Simulation summary

[HSE06] monoclinic LiPb3BiO5 [Cm, monoclinic]: optical permittivity ε_opt = 4.42, minimum optical phonon frequency at q = 0 = -75 cm⁻¹, frequency of the highest optical mode at the Γ point (LO–TO splitting included) = 708 cm⁻¹
[r2SCAN] triclinic B2S3 [P1, triclinic]: density = 1.77 g/cm3, signed distance to the hull of all other phases (positive above) = 25 meV atom⁻¹, atomization energy per atom = 4.72 eV per atom; vs experimental value: B2S3 (monoclinic, P21/c): density 1.93 g/cm³; B2S3 (phase not stated): cohesive energy 4.4 eV per atom (heats of formation)
[r²SCAN+U+rVV10] TlCrO2 [R-3m]: volume = 13 Å³/atom
[r2SCAN] BaY2NiO5 [Immm]: density = 6.15 g/cm3, signed distance to the hull of all other phases (positive above) = 12 meV atom⁻¹, atomization energy per atom = 6.29 eV per atom
[r2SCAN] monoclinic ScBiPo3 [C2/m, monoclinic]: magnetic moment per atom = 0.0 μ_B/atom
[HSE06+D3] monoclinic BrCl3 [P21, monoclinic]: volume = 28 Å³/atom
[r2SCAN] La2W2C3 [C2/m]: density = 9.61 g/cm3, atomization energy per atom = 6.90 eV per atom, DOS(E_F) = 0.57 per eV per atom
[vdW-DF-cx] monoclinic Ta2NbPC2 [Pm, monoclinic], lattice parameters set to Ta2NbPN2 values: calculated energy band gap = 0.0 eV
[r2SCAN] trigonal PbGe2O6 [P-31m, trigonal]: formation energy per atom = -1.5 eV per atom
[PBE] orthorhombic MnAsS [Pmn21, orthorhombic]: volume = 14 Å³/atom
[PBE] orthorhombic YB3 [Pbam, orthorhombic]: volume = 12 Å³/atom
[r2SCAN] Cs2AsF5 [I4mm]: magnetic moment per atom = 0.0 μ_B/atom